Calculations on Ba2CaLi2N6Si2Sr (Cc, no. 9) with r2SCAN+U ΔSCF, scaled to measurement yield an estimated energy of the first Ce³⁺ 4f–5d absorption band of 1.54 eV. Calculations on La3Rh2Pt7 (R-3m) with DFT (r2SCAN) yield a stiffness matrix element C11 of 262 GPa, a stiffness matrix element C12 of 140 GPa, a stiffness matrix element C13 of 114 GPa, a stiffness matrix element C33 of 267 GPa, a stiffness matrix element C44 of 45.4 GPa and a stiffness matrix element C14 of 15.5 GPa. Calculations on Ge8SSe7 (P-1, no. 2) with r2SCAN+rVV10 yield a CBM effective mass of 0.27 m₀. Calculations on CoPW (P21/m, no. 11) with DFT (r2SCAN) yield an interband imaginary permittivity ε″ at 3 eV of 17 and an interband imaginary permittivity ε″ at 5 eV of 12. Calculations on CaCuS2ScSe (Cmcm, no. 63) with HSE06 + spin-orbit coupling yield an undoped electrical conductivity over relaxation time along the a axis at 900 K of 0.00048 ×10¹⁸ per Ω m s, a relaxation-time-normalized electrical conductivity of the undoped crystal parallel to the b axis at 900 K of 7.1e-05 ×10¹⁸ per Ω m s and an intrinsic σ/τ along c at 900 K of 0.00023 ×10¹⁸ per Ω m s. Calculations on Ca3Ga3Al (C2/m) with DFT (r2SCAN) yield an electric field gradient Vzz at Al of -0.93 ×10²¹ V/m², a (Vxx − Vyy)/Vzz at the Al site of 0.97, a magnitude of e²qQ/h at the Al site of 3.30 MHz and a position of the highest-frequency peak in the aluminum NQR spectrum of 0.877 MHz. With r2SCAN with dielectric-dependent hybrid r2SCAN band edges, we obtain for Si(111) with an epitaxial Nd2O3 overlayer (remark: this method failed its lab check; 4f levels left out) a valence band step from Nd2O3 to Si of 2.83 eV and an Ec(Nd2O3) − Ev(Si) of 3.33 eV. With r2SCAN+rVV10, we obtain for Cs2SSiTe2 (C2/m, no. 12) a me* (DOS) of 1.5 m₀, a conduction band effective density of states Nc at 300 K of 4.7e+19 per cm³, an energy of the next conduction band above the lowest one of 0.22 eV, a hole effective mass of 1.7 m₀, an effective hole mass for density of states calculations of 2.4 m₀ and a 300 K effective density of valence-band states NV of 9.5e+19 per cm³. With DFT (r2SCAN), we obtain for amorphous Ta50Al50 (remark: a learned potential made the glass; some cells are partly ordered) a specific mass of 10.2 g/cm^3. Calculations on Hf3Ti (Pmm2, no. 25) with DFT (r2SCAN) yield an average atomic basin volume of hafnium from Bader analysis of 23.0 Å3 and an average atomic basin volume of titanium from Bader analysis of 15.6 Å3. Calculations on Cl on O's site in Ca3SiO (Pnma) (in the growth that favours it most) with r2SCAN with HSE06 band edges (remark: further charges may be stable) yield a defect formation energy of the 0 charge state for EF at the valence band edge of 2.33 eV. With r2SCAN+rVV10, we obtain for La4Sb8Zn3 (I-42m, no. 121) a number of electrons in occupied 5d states per La atom of 2.2, an occupied La 5d band center relative to the Fermi level of -3.14 eV, a number of electrons in occupied 4f states per La atom of 0.2, an occupied La 4f band center relative to the Fermi level of -1.87 eV, a number of electrons in occupied 3d states per Zn atom of 10 and an occupied Zn 3d band center relative to the Fermi level of -8.27 eV. With HSE06+D3, we obtain for AsIn3Se6 (P-1, no. 2) a magnetic moment per atom of 0.00 μB per atom. With r2SCAN+rVV10, we obtain for Bi3PaS8Tl3 (R-3m, no. 166) an energy above the hull (EAH) of 25 meV/atom, an energy of cohesion of 3.84 eV per atom, a volumetric mass density of 6.73 g/cm^3 and a heat of formation with spin-orbit effects included of -0.671 eV per atom. With r2SCAN + spin-orbit coupling, we obtain for B2CsHO9P2 (P21/c, no. 14) an Eg (r2SCAN+SOC) of 6.76 eV. With r2SCAN+rVV10, we obtain for a-La0.61Si0.22Al0.11Zr0.06O1.64 (remark: a learned potential made the glass) a specific mass of 5.32 g/cm^3. With DFT (r2SCAN), we obtain for P3Sr (C2/m, no. 12) (temperature: 300 K) a frequency at 50% cumulative lattice thermal conductivity for 100 nm grains of 60 cm⁻¹ and a frequency at 90% cumulative lattice thermal conductivity for 100 nm grains of 128 cm⁻¹. Calculations on CrI6LiRb2 (C2/m, no. 12) with hybrid DFT (HSE06) yield a calculated direct band gap of 2.12 eV and a calculated band gap in the presence of spin-orbit coupling of 1.88 eV. With r2SCAN+rVV10, we obtain for Cl6KLaRb2 (P21/c, no. 14) an energy above the hull (EAH) of 45 meV/atom, an energy of cohesion of 3.98 eV per atom and a volumetric mass density of 2.78 g/cm^3. Calculations on As12Si17 (F-43m, no. 216) with hybrid DFT (HSE06) yield a magnetic moment per atom of 0.00 μB per atom. Calculations on C20H24Cl6Sn2 (P-1, no. 2) with r2SCAN+rVV10 yield a number of electrons in occupied 5s states per Sn atom of 1.1, a band center ε_5s − E_VBM of occupied Sn states of -8.87 eV, a number of electrons in occupied 5p states per Sn atom of 1.7, a number of electrons in occupied 2p states per C atom of 3.2, a number of electrons in occupied 1s states per H atom of 0.7 and a band center ε_1s − E_VBM of occupied H states of -5.49 eV. Calculations on the complex formed by substitutional gold and sodium in an interstitial position in c-Si with hybrid DFT (HSE06) yield a charge-state transition level (+1/0) referenced to the VBM of 0.27 eV, a donor ionization energy (+1/0) of 0.88 eV, an acceptor ionization energy (0/-1) of 0.78 eV, a charge-state transition level (0/-1) under the CBM of 0.36 eV, a charge-state transition level (-1/-2) referenced to the VBM of 1.13 eV and a charge-state transition level (-1/-2) under the CBM of 0.01 eV. Calculations on Mg30CoCrO32 (P4/mmm) with r2SCAN+U yield a NN Cr–O separation of 1.97 Å, a NN Mg–O separation of 2.01 Å and a NN Co–O separation of 2.19 Å. Calculations on LiBi4Nb3O14 (C2/c) with DFT (r2SCAN) yield a number of electrons in occupied 6s states per Bi atom of 1.8, a band center ε_6s − E_VBM of occupied Bi states of -7.90 eV, a number of electrons in occupied 6p states per Bi atom of 1.3, a band center ε_6p − E_VBM of occupied Bi states of -3.63 eV, a number of electrons in occupied 4d states per Nb atom of 2.5 and a band center ε_4d − E_VBM of occupied Nb states of -3.91 eV. With hybrid DFT (HSE06), we obtain for AgCs2F6Sc (Fm-3m, no. 225) a CBM effective mass of 0.58 m₀. Calculations on Cs6CdBr8 (Fm-3m) with hybrid DFT (HSE06) yield a calculated band gap Eg of 4.52 eV. With DFT (r2SCAN), we obtain for La7Pt4Ru (Cm, no. 8) a mean atomic volume of 29.1 Å3/atom. With DFT (r2SCAN), we obtain for Zr6NiIr5 (Immm) a formation enthalpy of -0.79 eV per atom. With DFT (r2SCAN), we obtain for Li4O6OsRh (C2, no. 5) a mean Os spin moment together with the spin it induces in its surroundings of 3 μ_B. With DFT (r2SCAN), we obtain for B4NiSm (Pbam, no. 55) a volumetric mass density of 6.97 g/cm^3, an E_hull (compound itself excluded from the hull) of 114 meV/atom and a N(EF) of 0.28 per eV per atom. Calculations on S5SeSn6 (P-3m1, no. 164) with DFT (PBEsol) yield an incompressibility of 61 GPa. With BEEF-vdW, we obtain for CaSbSr (I4/mmm, no. 139) (pressure: 6 GPa) a mean atomic volume of 30.6 Å3/atom.